First-principles data

formula  symmetry  case  theory  remark  result
Cu3ZnGa2  P4/mmm  on the lattice of Ir3ZnGa2  PET-OMat-S (machine-learned potential)  -  lowest zone-center optical phonon frequency (negative if imaginary) 58.91 cm^-1
C3H3AgN2O3S  No. 14  -  r2SCAN+rVV10  -  band-gap shift per unit pressure -61.5 meV/GPa; calculated change in band gap per unit volumetric strain 1.53 eV; calculated volume deformation potential of the minimum direct band gap 1.91 eV; hydrostatic bulk modulus 25.0 GPa
Tb7Se8  No. 225  -  r²SCAN  -  formation energy -2.1 eV atom⁻¹
Nb5Ge  No. 65  (001) slab, top layer Nb2Ge, then 3 Nb and, on the other side, top layer 3 Nb, then Nb2Ge  r²SCAN  -  surface energy γ̄ (mean of top and bottom surfaces) 2.39 J m-2; isotropic part of the mean tensile surface stress 3.3 N/m
a-Sb–Se (50 at.% Sb and 50 at.% Se)  -  -  r2SCAN+rVV10  a learned potential made the glass  material density 5.42 g/cc
Al2(C8H22N2)(PO4)2F2  No. 2  -  r2SCAN+D4  -  compression modulus 16 GPa
MgZnHfO4  No. 74  -  r²SCAN  -  rms displacement of Hf along the a axis at 298 K 0.074 Å; √⟨u_b²⟩ of Hf at 298 K 0.053 Å; rms vibrational amplitude of hafnium in the c direction at 298 K 0.062 Å; rms displacement of O along the a axis at 298 K 0.072 Å; √⟨u_b²⟩ of O at 298 K 0.069 Å; rms vibrational amplitude of oxygen in the c direction at 298 K 0.071 Å
NiAl(110) on HfO2(111) (baddeleyite structure)  -  -  r2SCAN+rVV10  -  interfacial spacing d 1.71 Å
Y4C3  I-43d  -  SevenNet-l3i5 (machine-learned potential)  -  compression modulus 100 GPa
AgCd2GaTe4  No. 121  +1% isotropic strain within the (001) plane  r²SCAN  -  lowest zone-center optical phonon frequency (negative if imaginary) 32.62 cm^-1
SrAu10Al2  Fmmm  -  r²SCAN  -  abs. cross section per particle volume (small sphere in water, 400–700 nm) 22 μm²/μm³; abs. cross section per particle volume (small sphere in water, 700–1350 nm) 3.2 μm²/μm³
RuNb2Cr2N5  No. 44  -  r²SCAN  doubtful: it includes the strain energy of another functional's geometry  formation energy -0.7 eV atom⁻¹